| compound | space group | method | result |
|---|---|---|---|
| rhombohedral Pb2GeSn | R-3m | HSE06 hybrid DFT | unit-cell volume (hexagonal axes) 843.2 Å³; number of atoms in the cell 24; volume per atom 35.14 Å³ |
| NaP | P212121 | r2SCAN meta-GGA | volume of the unit cell (16 atoms) 337.8 Å³ |
| rhombohedral NiSnF6 | R-3 | r2SCAN meta-GGA | conventional cell volume (hexagonal axes, Z = 3) 308.8 Å³; volume per atom 12.87 Å³ |
| tetragonal Ba2HgTeO6 | I4/m | r2SCAN+rVV10 | volume of the unit cell (20 atoms) 300.0 Å³ |